Computed values

r2SCAN+rVV10 gives AcSiSe3 (space group P21/c) a volume of the conventional unit cell (20 atoms) of 551.4 Å³.
r²SCAN gives La4O4Se3 (space group Amm2) a volume of the conventional unit cell (Z = 2) of 466.2 Å³.
GGA-PBEsol gives Cu₂HgSnS₂Se₂ (space group P1) a volume of the conventional unit cell (16 atoms) of 360.4 Å³ and a volume per atom of 22.53 Å³.
GGA-PBEsol gives Ni2CuAl (space group Pmmn) a volume of the conventional unit cell of 89.71 Å³, a number of formula units Z of 2 and a volume per atom of 11.21 Å³.
HSE predicts that Ta₄Mn₆NiAu intermetallic (space group P-3m1) has a volume of the conventional unit cell of 160.5 Å³ and a number of atoms in the cell of 12.
GGA-PBEsol gives Ta₃W₂C₃Si₂ (space group R3m) a volume of the conventional unit cell (hexagonal axes, Z = 3) of 385.5 Å³.
GGA-PBE predicts that RbO4I (space group F-43m) has a volume of the conventional unit cell of 624.6 Å³ and a number of formula units Z of 4.
r²SCAN predicts that Sc₃Ru₃SiAs₂ (space group P-62m) has a volume of the conventional unit cell (Z = 1) of 142.4 Å³.
r2SCAN+D3 predicts that CaGa2Se4 (space group Pc) has a volume of the conventional unit cell (Z = 2) of 375.5 Å³.
PET-MAD-S 1.6 (machine-learned potential) predicts that cobalt nickel silicide (CoNi₂Si₆) (space group Immm) has a volume of the conventional unit cell of 228.3 Å³ and a number of formula units Z of 2.
r²SCAN predicts that LaCr₁₂ intermetallic (space group I4/mmm) has a volume of the conventional unit cell (26 atoms) of 345.6 Å³.
r²SCAN gives barium gallium silicide (BaGa₅Si₃) (space group P2₁/m) a volume of the conventional unit cell (72 atoms) of 1567 Å³.
r²SCAN gives K₂MgSiO₄ (space group Pca2₁) a volume of the conventional unit cell of 931.2 Å³ and a number of formula units Z of 8.
PBE+U gives rubidium potassium vanadium oxide (RbK₂VO₃) (space group P2₁3) a volume of the conventional unit cell (Z = 4) of 674.5 Å³ and a volume per atom of 24.09 Å³.
CHGNet 0.3.0 (machine-learned potential) predicts that In2AlN3 (space group P-3m1) has a volume of the conventional unit cell of 68.83 Å³ and a number of formula units Z of 1.
optPBE-vdW gives PbAg₂SiS₃Se (space group P1) a volume of the conventional unit cell of 191.5 Å³ and a number of formula units Z of 1.